DFT results

Formula	Symmetry	Functional	Undoped Seebeck coefficient (a, 300 K) [μV/K]	Undoped Seebeck coefficient (a, 600 K) [μV/K]	Undoped Seebeck coefficient (a, 900 K) [μV/K]	Undoped Seebeck coefficient (c, 600 K) [μV/K]	Undoped Seebeck coefficient (c, 900 K) [μV/K]
NaBaBi	P-62m	HSE06 + spin-orbit coupling	-717	-402	-286	-70	-97